Simulation summary

Calculations on Zn₈Ir₃ in C2/m with r2SCAN yield a DOS at EF with SOC of 0.25 per eV per atom and an atomisation energy per atom including spin-orbit effects of 3.04 eV/atom.
With r2SCAN, we obtain for Ni₆MnTa in P4/mmm a DOS at EF with SOC of 0.55 per eV per atom and an atomisation energy per atom including spin-orbit effects of 5.03 eV/atom.
Calculations on Cr₈VTa₃ in P3m1 with r2SCAN yield a DOS at EF with SOC of 0.86 per eV per atom and an atomisation energy per atom including spin-orbit effects of 4.47 eV/atom.
With r2SCAN, we obtain for PbHgMgCa in F-43m a DOS at EF with SOC of 0.05 per eV per atom.
With r2SCAN, we obtain for TaFeRhGa in F-43m a DOS at EF with SOC of 0.31 per eV per atom.
With r2SCAN, we obtain for Bi₂VTi₆ in P-62m a DOS at EF with SOC of 0.82 per eV per atom.
With r2SCAN, we obtain for Ga₂Pt₂MgY in P-3m1 a DOS at EF with SOC of 0.44 per eV per atom.
With r2SCAN, we obtain for W₃YB₄ in Pmm2 a DOS at EF with SOC of 0.32 per eV per atom and an atomisation energy per atom including spin-orbit effects of 6.83 eV/atom.
With r2SCAN, we obtain for SnTi₂C in R-3m a DOS at EF with SOC of 0.56 per eV per atom.
With r2SCAN, we obtain for Sn₃PtLa₂ in Pmm2 a DOS at EF with SOC of 0.46 per eV per atom.
With r2SCAN, we obtain for BiAu₈Ca₃ in R3m a DOS at EF with SOC of 0.38 per eV per atom.
Calculations on PtNiCuO₄ in Imma with r2SCAN+U yield a DOS at EF with SOC of 0.41 per eV per atom.
Calculations on Au₃Pd₃Fe₂ in Pmmm with r2SCAN yield a DOS at EF with SOC of 0.37 per eV per atom.
With r2SCAN, we obtain for BiIn₂Mg₃ in P4/mmm a DOS at EF with SOC of 0.40 per eV per atom.
With r2SCAN, we obtain for PdAuZn4 in C2/m a DOS at EF with SOC of 0.36 per eV per atom.
With r2SCAN, we obtain for Pt₂RhGe₃ in R-3c a DOS at EF with SOC of 0.40 per eV per atom.
Calculations on SnGaRh₃Ca in P-6m2 with r2SCAN yield a DOS at EF with SOC of 0.53 per eV per atom.
With r2SCAN+rVV10, we obtain for Th₆Sb₃AsP₂ in C2/m a DOS at EF with SOC of 0.38 per eV per atom.
Calculations on Pt₃SrSi₂ in P6/mmm with r2SCAN yield a DOS at EF with SOC of 0.57 per eV per atom.
Calculations on Zn₂Au₄MgSc in R-3m with r2SCAN yield a DOS at EF with SOC of 0.33 per eV per atom.
Calculations on CuPtZrHf in Amm2 with r2SCAN yield a DOS at EF with SOC of 0.70 per eV per atom and an atomisation energy per atom including spin-orbit effects of 5.84 eV/atom.
Calculations on Hf2Ta5Co6 in R-3m with r2SCAN yield a DOS at EF with SOC of 0.89 per eV per atom and an atomisation energy per atom including spin-orbit effects of 6.12 eV/atom.
Calculations on La5AuGe2 in I4/mcm with r2SCAN yield a DOS at EF with SOC of 0.62 per eV per atom.
With r2SCAN, we obtain for SnPdBa₄ in C2/c a DOS at EF with SOC of 0.67 per eV per atom.
Calculations on Al₄PtNiY₂ in Amm2 with r2SCAN yield a DOS at EF with SOC of 0.36 per eV per atom and an atomisation energy per atom including spin-orbit effects of 4.90 eV/atom.
Calculations on SnVTa in I4mm with r2SCAN yield a DOS at EF with SOC of 0.38 per eV per atom.
Calculations on Ra2EuMoO6 in Fm-3m with r2SCAN yield a DOS at EF with SOC of 0.35 per eV per atom.
Calculations on GaScTe₂ in R-3m with r2SCAN+rVV10 yield a DOS at EF with SOC of 0.13 per eV per atom.
With r2SCAN, we obtain for In₃Pt₂Y in P6/mmm a DOS at EF with SOC of 0.37 per eV per atom.
With r2SCAN, we obtain for Sr2NiPt3Al4 in P-4m2 a DOS at EF with SOC of 0.48 per eV per atom.
With r2SCAN, we obtain for BaNiAu11 in C2/m a DOS at EF with SOC of 0.32 per eV per atom.
Calculations on Pt₂VNb₅ in P-4m2 with r2SCAN yield a DOS at EF with SOC of 1.02 per eV per atom and an atomisation energy per atom including spin-orbit effects of 6.29 eV/atom.